Simulation summary

formula & space group & method & result \\
\hline
tetragonal lithium gallium disulfide & #122 & r2SCAN meta-GGA & magnetization M 0.00 μB per atom \\
Na3YF6 & Pc & HSE06 hybrid DFT & calculated minimum direct energy gap 8.90 eV \\
rhombohedral KYO$_{2}$ & #166 & HSE06 hybrid DFT & calculated E$_{gap}$ 5.62 eV \\
trigonal ordered VWSe$_{3.5}$Te$_{0.5}$ & #156 & r²SCAN+rVV10 & calculated E$_{gap}$ 0.00 eV \\